DFT results

- CaNb$_2$O$_4$ [No. 57], (010)-oriented surface: r2SCAN+rVV10 surface semilocal EA 0.59 eV, surface IE (semilocal DFT) 2.09 eV
- Cs$_3$Li$_2$GeAsP$_2$ [No. 21], (001)-oriented surface: r2SCAN+rVV10 surface semilocal EA 0.59 eV, surface IE (semilocal DFT) 1.40 eV
- LiCuAl$_2$Se$_4$ [No. 17], (101)-oriented surface: r2SCAN+rVV10 (remark: from the mean of two faces 0.9 eV apart; about 0.4 eV more on a face of like energy) surface semilocal EA 3.13 eV, surface IE (semilocal DFT) 5.23 eV
- BeGeP2 [I-42d], (110) surface: r2SCAN+rVV10 surface semilocal EA 4.47 eV, surface IE (semilocal DFT) 5.57 eV
- Lu$_4$Sc$_4$GaAl$_7$O$_{24}$ [No. 2], (110)-oriented surface: r²SCAN surface semilocal EA 1.99 eV, surface IE (semilocal DFT) 7.40 eV